| crystal | symmetry | theory | remark | theoretical E_g^dir − E_g (DD-RSH-CAM) [eV] |
|---|---|---|---|---|
| Pr2PbSi2S8 | Cc | DD-RSH-CAM | 4f levels left out | 0.08 |